Simulation summary

cubic calcium silver nitride (Ca19Ag8N7) [Fm-3m] was studied in r2SCAN meta-GGA, where its pressure coefficient of the highest-frequency mode equals 12.9 cm-1/GPa, its mode Grüneisen parameter γ of the highest optical phonon equals 1.18, its min. Grüneisen γ (modes ≥ 50 cm-1) equals 0.1 and its bulk modulus (K) equals 48 GPa. Within MACE-MPA-0 (machine-learned potential), delafossite LaCuO2 [R-3m] (+2% uniaxial strain along [11-20]) is found to have a wavenumber of the lowest-lying optical phonon at the Brillouin zone centre (negative if imaginary) of 108.7 1/cm. CaPo [Fm-3m] was studied in a fit to the RPA's screening (on r2SCAN's bands), where its inverse screening length equals 1.16 Å⁻¹. Within r2SCAN meta-GGA, orthorhombic molybdenum nickel silicide (Mo12NiSi3) [Pmmm] is found to have a product of resistivity and electron mean free path along the least favourable axis of 29.2 ×10⁻¹⁶ Ω m². Fe4PtPdNi2 [Cmmm] was studied in GGA-PBEsol, where its bulk modulus B0 equals 216 GPa. W6Mo [R-3] was studied in r2SCAN meta-GGA, where its real part of the dielectric function at 633 nm equals 5.9 and its imaginary dielectric function ε2(633 nm) equals 26. monoclinic BaTeF6 [C2] was studied in HSE06+BSE, where its lowest direct exciton binding energy equals 1.776 eV, its lowest dipole-allowed exciton energy equals 4.258 eV, its optical absorption threshold at 10 per micron equals 4.120 eV, its 589 nm reflectivity equals 7.324 % and its refractive index at 589 nm equals 1.742. Within r2SCAN meta-GGA, orthorhombic Hf-Mo-Al compound Hf2Mo3Al4 [Fmmm] is found to have a number of electrons in occupied 5d states per Hf atom of 3.0, a centre of gravity of the occupied Hf 5d states with respect to the Fermi energy of -1.89 eV, a number of electrons in occupied 4d states per Mo atom of 5.3, a centre of gravity of the occupied Mo 4d states with respect to the Fermi energy of -2.43 eV, a number of electrons in occupied 3p states per Al atom of 2.1 and a centre of gravity of the occupied Al 3p states with respect to the Fermi energy of -3.24 eV.